Calculated properties

- ordered Tl₃CdBr₁.₅Cl₃.₅ (#6): r²SCAN+rVV10 cell volume V 513.9 Å³, number of atoms in the cell 18
- Y₅Mn₂C₇ (#65): r²SCAN cell volume V (Z = 2) 397.3 Å³
- CaMg₃Ag₂ (#191): r²SCAN cell volume V (6 atoms) 137.2 Å³, volume per atom 22.87 Å³
- Bi₂GeSe₅ (#62): r²SCAN cell volume V (32 atoms) 893.8 Å³
- NdB₂C (#51): r²SCAN cell volume V 98.32 Å³, number of formula units Z 2
- ordered Hf₀.₂Zr₀.₄Ti₀.₄N (#166): PET-OMAD-S (machine-learned potential) cell volume V (hexagonal axes) 321.4 Å³, number of atoms in the cell 30, volume per atom 10.71 Å³
- stannic pyrophosphate (#14): r²SCAN cell volume V 544.4 Å³, number of formula units Z 4, volume per atom 13.61 Å³
- HfCo₂In (#225): OFR2 cell volume V 233.4 Å³, number of atoms in the cell 16, volume per atom 14.59 Å³